DFT results

a learned potential, harmonic, at constant volume, without any electrons' part, on a structure that the potential relaxed and DFT didn't predicts that BaV2O2F8 [P-1] has a harmonic phonon heat capacity at 298 K calculated with a machine-learned potential of 259 J/(mol K).